Calculated properties

Pt5Cd (space group C2/m) by MACE-MPA-0 (machine-learned potential) (remark: without LO-TO splitting) → top optical phonon 185 cm⁻¹